First-principles data

niobium vanadium germanide (Nb5V5Ge6) (space group Amm2) | DFT (r2SCAN) | total magnetic moment 0.00 μB per formula unit
B2 FeCo | DFT (r2SCAN) | total magnetic moment 4.79 μB/formula unit
Cs2PuO2F4 (space group C2/m) | DFT-PBEsol | net magnetic moment 2.00 μB per formula unit
calcium chromium oxide (CaCr3O7) (space group Pmmn) | DFT (r2SCAN) (remark: another spin order may be lower) | magnetic moment 6.01 μB per formula unit